Calculated properties

Within r2SCAN+rVV10, K₃Li₃MgI₈ (#166) is found to have an energy above hull (E_hull) of 30 meV per atom, a cohesive energy per atom of 2.84 eV atom⁻¹, a density ρ of 3.69 g/cm^3 and an energy of formation including the spin-orbit interaction of -1.423 eV atom⁻¹.
Within PBEsol, La₃PtSi₂ (#62) is found to have a net magnetization of 0.0 μB per atom.
Ho₂TaPt₉ (#123) was studied in r2SCAN, where its volume per atom equals 16 Å³/atom.
Within r2SCAN+rVV10 shifted to the HSE06 gap, C15H8ClFO2 (P-1) is found to have a zero-frequency electronic refractive index of 1.85, an electronic dielectric constant of 3.43, a refractive index at 589 nm of 1.92, a long-wavelength birefringence of 0.336, a refractive-index anisotropy at 589 nm of 0.401 and an Abbe number V_d of 15.